Task: estimate the r²SCAN result for hexagonal TlTaSi<sub>3</sub>O<sub>9</sub> (P-6c2).
Answer: heat of formation -2.85 eV per atom

Q: What does r²SCAN give for Sn6SiO8 (F-43m)?
A: The heat of formation is -1.67 eV per atom.

Q: What does r²SCAN give for DyPt₄In (F4̄3m, no. 216)?
A: The heat of formation is -0.89 eV per atom.

Q: What does r²SCAN give for Ca2RuIrGe2 (Ibam)?
A: The heat of formation is -0.68 eV per atom.

Task: estimate the r²SCAN result for L12 Ni<sub>3</sub>Al.
Answer: heat of formation -0.42 eV per atom
Measurements on Ni3Al (Pm-3m) find a formation enthalpy of -37.6 kcal/mol (Cu3Au type).

Task: estimate the BEEF-vdW result for tetragonal Ir<sub>3</sub>Si (I4/mcm).
Answer: heat of formation -0.37 eV per atom
In the lab, it shows a formation enthalpy of -36.7 kcal/mol, or -0.398 eV/atom (298 K).

Q: What does r²SCAN give for monoclinic TlNbO<sub>4</sub> (P2/c)?
A: The heat of formation is -2.04 eV per atom.

Q: What does LDA give for trigonal Rb<sub>3</sub>Au<sub>3</sub>Zn<sub>4</sub> (P-3m1)?
A: The heat of formation is -0.15 eV per atom.